Computed values

Crystal, Space group, Method, Result
Mg2TiRh3, Cmmm, r2SCAN meta-GGA, bare intraband plasma frequency ħω_p 4.47 eV; lowest bare plasma energy over all polarisations 4.38 eV; position of the lowest plasmon resonance 14.44 eV; percentage of solar radiation absorbed by an opaque slab 42 %; visible light transmittance of a 10 nm film 26 %; energy width ΔE of the hyperbolic window 0.00 eV
orthorhombic Pd2Pt5Al, Pbam, r2SCAN meta-GGA, bare intraband plasma frequency ħω_p 3.66 eV; lowest bare plasma energy over all polarisations 3.12 eV; position of the lowest plasmon resonance 22.40 eV; plasmonic quality factor −ε_1/ε_2 at 633 nm 0.70; percentage of solar radiation absorbed by an opaque slab 27 %; visible light transmittance of a 10 nm film 18 %
tetragonal Sc2MgIr4Al, P4/mmm, r2SCAN meta-GGA, bare intraband plasma frequency ħω_p 5.57 eV; position of the lowest plasmon resonance 16.90 eV; plasmonic quality factor −ε_1/ε_2 at 633 nm 0.33; percentage of solar radiation absorbed by an opaque slab 42 %; visible light transmittance of a 10 nm film 30 %; energy width ΔE of the hyperbolic window 0.00 eV
tetragonal LaHfZrIr2, I-4m2, r2SCAN meta-GGA, bare intraband plasma frequency ħω_p 3.56 eV; lowest bare plasma energy over all polarisations 3.03 eV; position of the lowest plasmon resonance 12.66 eV; plasmonic quality factor −ε_1/ε_2 at 633 nm 0.05; percentage of solar radiation absorbed by an opaque slab 46 %; visible light transmittance of a 10 nm film 29 %
WPd12In3, P4/mmm, r2SCAN meta-GGA, bare intraband plasma frequency ħω_p 2.97 eV; lowest bare plasma energy over all polarisations 1.69 eV; plasmonic quality factor −ε_1/ε_2 at 633 nm 0.36; percentage of solar radiation absorbed by an opaque slab 36 %; visible light transmittance of a 10 nm film 18 %; energy width ΔE of the hyperbolic window 0.00 eV
ZnInGa, C2/m, r2SCAN meta-GGA, bare intraband plasma frequency ħω_p 7.73 eV; lowest bare plasma energy over all polarisations 6.60 eV; position of the lowest plasmon resonance 12.12 eV; plasmonic quality factor −ε_1/ε_2 at 633 nm 1.3; percentage of solar radiation absorbed by an opaque slab 16 %; visible light transmittance of a 10 nm film 10 %
cubic PaGe3, Pm-3m, r2SCAN meta-GGA, bare intraband plasma frequency ħω_p 7.14 eV; position of the lowest plasmon resonance 16.95 eV; plasmonic quality factor −ε_1/ε_2 at 633 nm 0.01; percentage of solar radiation absorbed by an opaque slab 34 %; visible light transmittance of a 10 nm film 19 %; ⟨ε_2^inter⟩ (800–2500 nm) 26
monoclinic Ta5Al3, C2/m, r2SCAN meta-GGA, bare intraband plasma frequency ħω_p 2.72 eV; lowest bare plasma energy over all polarisations 2.22 eV; position of the lowest plasmon resonance 20.38 eV; percentage of solar radiation absorbed by an opaque slab 44 %; visible light transmittance of a 10 nm film 20 %; energy width ΔE of the hyperbolic window 0.00 eV
orthorhombic BaPd2Al, Pmmn, r2SCAN meta-GGA, bare intraband plasma frequency ħω_p 4.11 eV; lowest bare plasma energy over all polarisations 1.90 eV; position of the lowest plasmon resonance 6.47 eV; plasmonic quality factor −ε_1/ε_2 at 633 nm 0.70; percentage of solar radiation absorbed by an opaque slab 41 %; visible light transmittance of a 10 nm film 43 %
TmMo6Se8, R-3, r2SCAN meta-GGA, bare intraband plasma frequency ħω_p 1.27 eV; lowest bare plasma energy over all polarisations 0.83 eV; position of the lowest plasmon resonance 21.40 eV; percentage of solar radiation absorbed by an opaque slab 60 %; visible light transmittance of a 10 nm film 26 %; energy width ΔE of the hyperbolic window 0.00 eV
La5Ag4In, P4/mmm, r2SCAN meta-GGA, bare intraband plasma frequency ħω_p 3.64 eV; lowest bare plasma energy over all polarisations 3.15 eV; position of the lowest plasmon resonance 10.58 eV; plasmonic quality factor −ε_1/ε_2 at 633 nm 0.28; percentage of solar radiation absorbed by an opaque slab 41 %; visible light transmittance of a 10 nm film 32 %